We ran DFT-r2SCAN on NaScSe2 in P21/m and found that its unit-cell volume (16 atoms) is 367.0 Å³.
We ran DFT-r2SCAN on Co₄Mn₃Sb in I4/mmm and found that its volume of the unit cell is 198.2 Å³ and its number of formula units Z is 2.
We ran HSEsol on SiS2 in Pnma and found that its unit cell volume is 264.2 Å³ and its number of formula units Z is 4.
We ran PET-MAD-S 1.6 (machine-learned potential) on antifluorite Mg2Sn in Fm-3m and found that its conventional cell volume is 307.7 Å³, its number of formula units Z is 4 and its volume per atom is 25.64 Å³.
When Sb₄Ta₂O₁₁ in P1̄ is calculated with SevenNet-0 (machine-learned potential), the cell volume is 522.2 Å³ and the number of formula units Z is 2.
We ran DFT (LDA) on AuTeI in P2₁/c and found that its cell volume V is 366.8 Å³ and its number of formula units Z is 4.
When W4Nb3 in R3m is calculated with MACE-MPA-0 (machine-learned potential), the volume of the unit cell (hexagonal axes, 21 atoms) is 354.9 Å³.
We ran PBEsol+D3(BJ) on Na₂KCsTe₂ in P3̄m1 and found that its unit cell volume is 201.0 Å³, its number of formula units Z is 1 and its volume per atom is 33.50 Å³.
We ran PET-OMat-S (machine-learned potential) on Fe3SnGe in R-3m and found that its unit cell volume (hexagonal axes, 30 atoms) is 452.6 Å³.
We ran DFT-r2SCAN on Ca3Sc4O8 in R-3m and found that its cell volume V (hexagonal axes) is 568.8 Å³, its number of atoms in the cell is 45 and its volume per atom is 12.64 Å³.
When rock-salt RbH in Fm3̄m is calculated with MS2, the volume of the conventional unit cell (Z = 4) is 217.1 Å³ and the volume per atom is 27.14 Å³.
We ran r2SCAN+rVV10 on Ca2Cd2Bi3 in C2/m and found that its cell volume V (Z = 4) is 838.9 Å³.